Computed values

At the r2SCAN meta-GGA level, BeZnSn2As4 [I-4] shows a unit cell volume of 379.8 Å³, a number of formula units Z of 2 and a volume per atom of 23.74 Å³.

According to PET-OMAD-S (machine-learned potential), silicon carbide (SiC) [P-6m2] has a unit-cell volume (Z = 2) of 43.44 Å³.

According to r2SCAN meta-GGA, BaIn3Bi2 [C2/m] has a volume of the conventional unit cell of 802.0 Å³ and a number of formula units Z of 4.

At the MACE-MPA-0 (machine-learned potential) level, Mg2CuO3 [Immm] shows a cell volume V (Z = 2) of 115.5 Å³.

According to BEEF-vdW, MgNi2Pd2Ag4 [Immm] has a cell volume (Z = 2) of 289.3 Å³.

According to DFT (PBEsol), Cs2PtCl2Br2 [Pmm2] has a unit cell volume of 266.4 Å³, a number of formula units Z of 1 and a volume per atom of 38.06 Å³.

At the DFT (PBEsol) level, L12 Cu3Al [Pm-3m] shows a cell volume (4 atoms) of 48.07 Å³ and a volume per atom of 12.02 Å³.

According to r2SCAN meta-GGA, MgV2O5 [Cmcm] has a conventional cell volume (32 atoms) of 403.2 Å³.

At the r²SCAN+U level, VP2O7 [C2/c] shows a conventional cell volume of 484.0 Å³, a number of formula units Z of 4 and a volume per atom of 12.10 Å³.

At the DFT (PBEsol) level, In2BN3 [P3m1] shows a volume of the unit cell (Z = 2) of 146.9 Å³ and a volume per atom of 12.24 Å³.

According to SevenNet-l3i5+D3(BJ) (machine-learned potential), KRb3Pd2O4 [Cm] has a conventional cell volume of 356.1 Å³ and a number of formula units Z of 2.

According to DFT (PBEsol), Mg2SnGe2O8 [C2/m] has a cell volume V of 286.1 Å³, a number of formula units Z of 2 and a volume per atom of 11.00 Å³.

At the r2SCAN meta-GGA level, NaScZr4Co4Bi4Te2 [P3m1] shows a unit cell volume of 354.1 Å³ and a number of formula units Z of 1.

At the r²SCAN+U level, Ba2MgV2Si4O14 [P1] shows a unit cell volume (Z = 1) of 308.2 Å³.

At the r2SCAN meta-GGA level, Ta2Cr2CoNi [Amm2] shows a cell volume V (Z = 4) of 316.8 Å³.

According to DFT-LDA, indium bismuthide (InBi) [P4/nmm] has a unit cell volume of 113.9 Å³ and a number of atoms in the cell of 4.

At the r2SCAN meta-GGA level, CsScTa2S6 [P63/mcm] shows a cell volume V of 557.0 Å³ and a number of atoms in the cell of 20.

According to SevenNet-l3i5 (machine-learned potential), AlPTe3Se [P1] has a unit cell volume (6 atoms) of 190.7 Å³.

According to PET-MAD-S 1.6 (machine-learned potential), NaYSeTe [R3m] has a unit cell volume (hexagonal axes, Z = 3) of 341.3 Å³ and a volume per atom of 28.44 Å³.

According to vdW-DF-cx, CuGeAsTe [R3m] has a unit cell volume (hexagonal axes, 12 atoms) of 302.9 Å³.

At the r2SCAN meta-GGA level, HfTiWSi6 [P2] shows a volume of the conventional unit cell (Z = 1) of 129.2 Å³ and a volume per atom of 14.36 Å³.

At the r2SCAN meta-GGA level, Sr2Hg2Te3F2 [I-4m2] shows a volume of the conventional unit cell of 499.3 Å³ and a number of formula units Z of 2.

At the r2SCAN meta-GGA level, MnNi4Al [C2/m] shows a unit cell volume (Z = 2) of 135.8 Å³ and a volume per atom of 11.32 Å³.

According to r²SCAN+D4, KICl2 [C2/c] has a cell volume V (16 atoms) of 586.0 Å³.